r²SCAN + spin-orbit coupling predicts that MnZnGa in Cmcm has a magnetic anisotropy constant K of 0.48 MJ/m³ and a magnetic anisotropy energy (MAE) of 0.13 meV per magnetic atom.

r²SCAN + spin-orbit coupling gives Al1 Co1 Hf1 Rh1 in No. 216 a magnetic anisotropy constant K of -1.32 MJ/m³ and a magnetic anisotropy energy (MAE) of -0.48 meV per magnetic atom.

r²SCAN + spin-orbit coupling gives Fe2 Ni1 Rh1 in No. 65 a magnetic anisotropy constant K of 0.059 MJ/m³, a magnetic anisotropy energy (MAE) of 0.0062 meV per magnetic atom and a net spin magnetization of 1.84 T.

r²SCAN + spin-orbit coupling predicts that As2 Cr1 Ru1 in No. 31 has a magnetic anisotropy constant K of 0.50 MJ/m³, a magnetic anisotropy energy (MAE) of 0.20 meV per magnetic atom, a magnetic anisotropy field HK of 2.5 T, a magnetic hardness parameter of 1.55, a theoretical (BH)_max of 52 kJ/m³ and a net spin magnetization of 0.51 T.